First-principles data

orthorhombic Cs4Zn2PbSn (space group Amm2) by r²SCAN shifted to the HSE06 gap → a-axis refractive index at 589 nm 3.23, nb(589 nm) 2.83, refractive index n in the crystallographic c direction at λ = 589 nm 3.87
tetragonal SrCaOTe (space group P4/nmm) by r²SCAN shifted to the HSE06 gap → ordinary refractive index at 589 nm 2.39, refractive index n in the crystallographic c direction at λ = 589 nm 2.26
RbPaCl5 (space group C2/c) by r²SCAN+rVV10 shifted to the HSE06 gap → refractive index at 589 nm at 18° to the c axis 1.67, nb(589 nm) 1.73, refractive index at 589 nm for light polarized at 43° to a 1.73
RbAlP2Se7 (space group C2) by r²SCAN+rVV10 shifted to the HSE06 gap → refractive index at 589 nm normal to the ab plane 2.50, nb(589 nm) 2.72, a-axis refractive index at 589 nm 2.86
triclinic C6H16CaN14O10 (space group P-1) by r²SCAN+rVV10 shifted to the HSE06 gap → refractive index at 589 nm at 26° to the c axis 1.44, refractive index at 589 nm in a direction 39° from the b axis 1.82, refractive index at 589 nm in a direction 51° from the b axis 3.18
orthorhombic BaYFeO4 (space group Pnma) by r²SCAN+U shifted to the HSE06 gap → a-axis refractive index at 589 nm 2.15, nb(589 nm) 2.14, refractive index n in the crystallographic c direction at λ = 589 nm 2.13
triclinic Cs2Li2CoO4 (space group P-1) by r²SCAN+U shifted to the HSE06 gap → refractive index at 589 nm in a direction 29° from the b axis 1.89, refractive index at 589 nm for light polarized at 28° to a 1.95, refractive index at 589 nm at 28° to the c axis 1.99
SrUCl6 (space group R-3) by r²SCAN+U shifted to the HSE06 gap → ordinary refractive index at 589 nm 1.74, refractive index n in the crystallographic c direction at λ = 589 nm 1.75
orthorhombic titanium(III) oxychloride (TiOCl) (space group Pmmn) by r²SCAN+U+rVV10 shifted to the HSE06 gap → a-axis refractive index at 589 nm 2.05, nb(589 nm) 2.06, refractive index n in the crystallographic c direction at λ = 589 nm 1.97
Cs2ZnPo2 (space group Ibam) by r²SCAN shifted to the HSE06 gap + spin-orbit coupling → a-axis refractive index at 589 nm 2.73, nb(589 nm) 2.78, refractive index n in the crystallographic c direction at λ = 589 nm 3.08
monoclinic Sb2AsSe2 (space group C2/m) by r²SCAN+rVV10 shifted to the HSE06 gap → refractive index at 589 nm for light polarized at 3° to a 3.96, n(589 nm) nearly ⊥ ab 4.82, nb(589 nm) 5.74
orthorhombic Fr2PtSe2 (space group Immm) by r²SCAN+rVV10 shifted to the HSE06 gap → a-axis refractive index at 589 nm 3.08, nb(589 nm) 2.62, refractive index n in the crystallographic c direction at λ = 589 nm 2.29
monoclinic C10H12F6O6 (space group P21/c) by r²SCAN+rVV10 shifted to the HSE06 gap → refractive index at 589 nm for light polarized at 47° to a 1.48, nb(589 nm) 1.54, refractive index at 589 nm at 37° to the c axis 1.57
TlS3Cl (space group P-1) by r²SCAN+rVV10 shifted to the HSE06 gap → refractive index at 589 nm in a direction 19° from the b axis 2.21, refractive index at 589 nm at 35° to the c axis 2.29, refractive index at 589 nm for light polarized at 3° to a 2.76
Zn3As2O6 (space group P21/c) by r²SCAN shifted to the HSE06 gap → refractive index at 589 nm at 38° to the c axis 1.81, refractive index at 589 nm for light polarized at 46° to a 1.83, nb(589 nm) 1.85 [measured: Zn3As2O6 (reinerite, Pbam): refractive index = 1.74 (at 589 nm, least principal value)]
SrAcCrO4 (space group I4mm) by r²SCAN+U shifted to the HSE06 gap → ordinary refractive index at 589 nm 2.09, refractive index n in the crystallographic c direction at λ = 589 nm 2.12
trigonal CsMgAsCl6 (space group P312) by r²SCAN+rVV10 shifted to the HSE06 gap → ordinary refractive index at 589 nm 1.90, refractive index n in the crystallographic c direction at λ = 589 nm 1.88
hexagonal NaAgBrCl (space group P-6m2) by r²SCAN+rVV10 shifted to the HSE06 gap → ordinary refractive index at 589 nm 1.83, refractive index n in the crystallographic c direction at λ = 589 nm 1.79
tetragonal Ag4TeO5 (space group I4/m) by r²SCAN shifted to the HSE06 gap → ordinary refractive index at 589 nm 2.86, refractive index n in the crystallographic c direction at λ = 589 nm 2.25
CsSrFeF6 (space group Imma) by r²SCAN+U shifted to the HSE06 gap → a-axis refractive index at 589 nm 1.49, nb(589 nm) 1.51, refractive index n in the crystallographic c direction at λ = 589 nm 1.51
CsTlMn2Cl6 (space group C2/c) by r²SCAN+U+rVV10 shifted to the HSE06 gap → n(589 nm) nearly ⊥ ab 1.78, nb(589 nm) 1.79, refractive index at 589 nm for light polarized at 4° to a 1.81
Cs(NH3)NH2 (space group Pnma) by r²SCAN shifted to the HSE06 gap → a-axis refractive index at 589 nm 1.64, nb(589 nm) 1.70, refractive index n in the crystallographic c direction at λ = 589 nm 1.65
orthorhombic Tl2MnBrCl3 (space group Immm) by r²SCAN+U+rVV10 shifted to the HSE06 gap → a-axis refractive index at 589 nm 2.04, nb(589 nm) 2.01, refractive index n in the crystallographic c direction at λ = 589 nm 2.09
monoclinic U2(PO4)3 (space group Cc) by r²SCAN+U shifted to the HSE06 gap → nb(589 nm) 1.62, refractive index at 589 nm for light polarized at 54° to a 1.65, refractive index at 589 nm at 19° to the c axis 1.70